First-principles data

LiSrSb (#62) | r2SCAN+rVV10 | root-mean-square displacement of Li along one axis at 0 K: 0.095 Å | root-mean-square displacement of Sr along one axis at 0 K: 0.045 Å | root-mean-square displacement of Sb along one axis at 0 K: 0.040 Å
BaLaNi2As2 (#164) | DFT (r2SCAN) | rigidity modulus: 38.5 GPa | E: 99.9 GPa | Poisson's ratio (μ): 0.30 | density: 6.77 g/cm^3 | bulk modulus under hydrostatic loading: 81.2 GPa | universal anisotropy index (5G_V/G_R + K_V/K_R − 6): 0.07
P4/nmm BiOI(001) on I-42d AgAlTe2(103) | r2SCAN+rVV10 with HSE06 band edges | ΔE_v (BiOI relative to AgAlTe2): -1.52 eV
Ba4TeSeS2 (#10), for T = 300 K | r2SCAN+rVV10 | a-axis κ_ph within one 100 nm crystallite: 2.0 W m⁻¹ K⁻¹ | phonon thermal conductivity in the b direction inside one 100 nm grain: 2.2 W m⁻¹ K⁻¹ | lattice thermal conductivity along the c axis within a single 100 nm grain: 2.0 W m⁻¹ K⁻¹